Calculated properties

We ran r²SCAN+SOC on Ti2TaSn (Cmcm) and found that its unit cell volume (16 atoms) is 285.9 Å³.
We ran SevenNet-0 (machine-learned potential) on tetragonal AgCdSeF (P4/nmm, no. 129) and found that its unit cell volume is 146.5 Å³ and its number of atoms in the cell is 8.
We ran r²SCAN on KIrCl2F4 (P42/mcm) and found that its volume of the conventional unit cell is 330.7 Å³ and its number of atoms in the cell is 16.
We ran r²SCAN on monoclinic Cu<sub>3</sub>SiSe<sub>2</sub>S<sub>2</sub> (C2, no. 5) and found that its volume of the conventional unit cell is 302.2 Å³ and its number of atoms in the cell is 16.
We ran GGA-PBE on L10 NiPt and found that its conventional cell volume is 26.82 Å³, its number of atoms in the cell is 2 and its volume per atom is 13.41 Å³.
We ran r²SCANh on orthorhombic LaTaON<sub>2</sub> (Fmmm, no. 69) and found that its unit cell volume (40 atoms) is 522.4 Å³.
When tetragonal Nb<sub>2</sub>CoB<sub>2</sub> (niobium cobalt boride) (P4/mbm, no. 127) is calculated with r²SCAN, the volume of the conventional unit cell (10 atoms) is 113.3 Å³.
We ran optB88-vdW on Mg4IrCuGe2 (P-6m2) and found that its cell volume (Z = 1) is 140.5 Å³ and its volume per atom is 17.56 Å³.
When tetragonal Al<sub>2</sub>GeSe (I-42d, no. 122) is calculated with PET-OMAD-S+D3(BJ) (machine-learned potential), the unit-cell volume is 367.6 Å³ and the number of formula units Z is 4.
We ran GGA-PBE on trigonal InAl<sub>2</sub>P<sub>3</sub> (indium aluminum phosphide) (P3m1, no. 156) and found that its unit cell volume is 136.1 Å³ and its number of formula units Z is 1.
We ran r²SCAN+rVV10 on triclinic HgZnGa<sub>3</sub>As<sub>3</sub>Se<sub>2</sub> (P1, no. 1) and found that its cell volume is 708.0 Å³ and its number of formula units Z is 3.
When tetragonal Ta-In compound Ta<sub>2</sub>In (I4/mmm, no. 139) is calculated with MS-B86bl, the cell volume V is 113.9 Å³ and the number of atoms in the cell is 6.
When monoclinic Sr<sub>5</sub>YS<sub>6</sub> (strontium yttrium sulfide) (C2/m, no. 12) is calculated with r²SCAN+rVV10, the unit cell volume is 618.7 Å³ and the number of formula units Z is 2.
When monoclinic HfTi<sub>3</sub>O<sub>8</sub> (hafnium titanium oxide) (P2, no. 3) is calculated with PET-OMAD-S+D3(BJ) (machine-learned potential), the unit-cell volume (12 atoms) is 125.0 Å³.
We ran GGA-PBE on hexagonal Th<sub>2</sub>ReTe (thorium rhenium telluride) (P6<sub>3</sub>/mmc, no. 194) and found that its unit cell volume is 237.8 Å³ and its number of formula units Z is 2.
We ran GGA-PBEsol on monoclinic BaAlSiH (Cm, no. 8) (remark: doubtful) and found that its unit cell volume is 162.4 Å³, its number of atoms in the cell is 8 and its volume per atom is 20.30 Å³.
When Ti2SiBiTe2 (P-4m2) is calculated with r²SCAN+D3(BJ), the unit cell volume is 126.8 Å³, the number of atoms in the cell is 6 and the volume per atom is 21.13 Å³.
When cubic Ca<sub>6</sub>InGaO<sub>2</sub> (calcium indium gallium oxide) (Fm-3m, no. 225) is calculated with r²SCAN, the unit-cell volume (40 atoms) is 893.3 Å³ and the volume per atom is 22.33 Å³.
We ran LDA on rhombohedral Bi<sub>2</sub>S<sub>2</sub>Te (R3m, no. 160) and found that its volume of the conventional unit cell (hexagonal axes) is 400.7 Å³ and its number of atoms in the cell is 15.
When orthorhombic In<sub>6</sub>AlGaP<sub>8</sub> (indium aluminum gallium phosphide) (Amm2, no. 38) is calculated with GGA-PBE, the cell volume is 657.1 Å³, the number of atoms in the cell is 32 and the volume per atom is 20.53 Å³.
We ran r²SCAN on K4La7Cl25 (P21/m) and found that its unit cell volume (72 atoms) is 1935 Å³.
When monoclinic PdTaNbS<sub>6</sub> (palladium tantalum niobium sulfide) (Cm, no. 8) is calculated with rev-vdW-DF2, the volume of the conventional unit cell is 347.4 Å³, the number of formula units Z is 2 and the volume per atom is 19.30 Å³.
When NbSiP (P4/nmm) is calculated with optB88-vdW, the volume of the unit cell (6 atoms) is 93.15 Å³.
When orthorhombic Al<sub>4</sub>P<sub>2</sub>AsSb (Pmm2, no. 25) is calculated with GFN1-xTB (tight binding), the unit cell volume (8 atoms) is 177.6 Å³.